Simulation summary

crystal & symmetry & system & method & remark & result \\
\hline
double perovskite Ca2FeMoO6 & - & - & DFT-r2SCAN & - & mass per unit volume 4.76 g/cc; energy relative to competing phases 11 meV/atom; atomisation energy per atom 5.73 eV per atom; N(E_F) 0.21 per eV per atom \\
Sr6Bi2NS & Fm-3m & - & r2SCAN+rVV10 & - & R at λ = 450 nm 37 %; R at λ = 550 nm 29 %; R at λ = 633 nm 22 %; R at λ = 650 nm 21 % \\
RhPt2B & Pmmn & - & DFT-r2SCAN & - & resistivity–mean free path product along the worst axis 15.9 ×10⁻¹⁶ Ω m² \\
MgCo2SbO6 & R3 & - & r2SCAN+U & - & one-dimensional rms displacement of Mg atoms at 0 K 0.049 Å; one-dimensional rms displacement of Co atoms at 0 K 0.036 Å; one-dimensional rms displacement of Sb atoms at 0 K 0.028 Å; one-dimensional rms displacement of O atoms at 0 K 0.051 Å \\
amorphous Al65La25Sr10 oxide & - & - & r2SCAN+rVV10 & a learned potential made the glass & harmonic c_V at 500 K 0.628 J/g·K; harmonic c_V at 600 K 0.654 J/g·K \\
sillenite Bi12GeO20 & - & vanadium substitutional on Ge, growth conditions giving the lowest defect formation energy & r2SCAN with HSE06 band edges & further charges may be stable & E_f(q = +1, E_F = E_VBM) -2.82 eV \\
Fe5Ni3 & Cmmm & - & DFT-r2SCAN & metallic, and in good metals electrons carry most of the heat & B/G ratio 2.35; longitudinal acoustic velocity 5.85 km/s; v_t 3.05 km/s; average elastic wave velocity v_m 3.41 km/s; Debye temperature 451 K; κ_min 1.3 W/m-K \\
BaEr2NiO5 & Immm & - & r2SCAN+U & - & highest phonon frequency ω_max 822 cm^-1; ω_LO,max at Γ 822 cm^-1; phonon band center 282 cm^-1; Debye temperature from the first moment of the phonon density of states 541 K; width of the widest forbidden frequency range between phonon bands 154 cm^-1; zero-point energy (ZPE) 52.4 meV/atom \\
Au3Al5 & Pmmm & - & MS2 & - & density of states N(E) averaged over approximately E_F ± 0.2 eV 0.331 states/eV per atom \\
C3H7BaN3O3S3 & P21/c & - & DFT-HSE06 & - & calculated band gap E_g 3.58 eV \\
Cd3Zn2Se2Te3 & R3m & - & HISS & - & calculated band gap E_g 1.33 eV \\
CdZn3S4 & P-43m & - & Boltzmann equation in r2SCAN & - & proportion of κ_L due to wave-like phonon tunnelling at 300 K (Boltzmann equation, r2SCAN) 1.22 %; highest-to-lowest directional ratio of lattice thermal conductivity κ_l at 300 K obtained by solving the BTE with r2SCAN force constants 1.00; r2SCAN phonon thermal conductivity κ_ph in the direction of poorest heat conduction at 300 K 15.0 W/m-K; mean ratio of phonon line width to phonon frequency at 300 K (DFT-BTE, r2SCAN) 1.48 %; directionally averaged lattice thermal conductivity κ_L at 300 K from the r2SCAN phonon BTE 14.97 W/m-K \\
zinc(0001) on a zinc selenide (110) substrate & - & - & r2SCAN+rVV10 & - & closest atomic contact across the interface 2.60 Å; interface dipole -0.417 eV \\
Ho2Au & Pnma & - & DFT-r2SCAN & - & ratio of absorption cross-section to particle volume for a small sphere suspended in water at wavelengths of 400 to 700 nm 20 μm²/μm³; ratio of absorption cross-section to particle volume for a small sphere suspended in water at wavelengths of 700 to 1350 nm 5.7 μm²/μm³ \\
CaRhZn & Imma & - & DFT-r2SCAN & - & stiffness coefficient c11 117 GPa; stiffness coefficient c12 50.5 GPa; stiffness coefficient c13 88.5 GPa; stiffness coefficient c22 174 GPa; stiffness coefficient c23 72.4 GPa; stiffness coefficient c33 139 GPa \\
UO2(H3PO2)(H2PO2)2 & P212121 & - & DFT-r2SCAN & - & electric field gradient V_zz at U 100 ×10²¹ V/m²; η_Q(U) 0.21 \\
Cs2Pu2HfSe6 & C2/m & - & r2SCAN+rVV10 & - & N_V (300 K) 2.1e+19 cm⁻³; splitting between the top valence band and the next same-spin band 0.14 eV; energy offset to the valence-band maximum of the other spin channel 1.26 eV \\
Be2TeS & I-42d & p-type conduction & HSE06 + SOC & - & maximum S²σ/τ at 300 K 8.9 ×10¹⁰ W/(m K² s); maximum S²σ/τ at 600 K 29 ×10¹⁰ W/(m K² s); maximum S²σ/τ at 900 K 50 ×10¹⁰ W/(m K² s) \\
Ba2Ca3Sn4 & P21/c & - & DFT-r2SCAN & - & calculated band gap including spin-orbit coupling 0.00 eV \\
TlMoH2Cl8 & P-1 & - & r2SCAN+U+rVV10 & - & mean Mo spin magnetic moment including the spin polarization it induces 1 μB \\
SrNiPdGa2 & I-4m2 & - & DFT-r2SCAN & - & compression modulus 68 GPa \\
Zr5In2Cd & I4/mmm & - & DFT-PBEsol & - & V/N 21.3 Å³ per atom \\
NiIrPt2 & R3m & - & DFT-r2SCAN & - & first-neighbor distance r(Ni–Ir) 2.54 Å; first-neighbor distance r(Ni–Pt) 2.61 Å; Pt–Pt nearest-neighbor distance 2.72 Å \\
Mo2AlC & R3m & (11-20)-oriented surface, 9.0 Å thick & HISS & doubtful: it includes the strain energy of another functional's geometry & surface energy σ 2.77 J m⁻² \\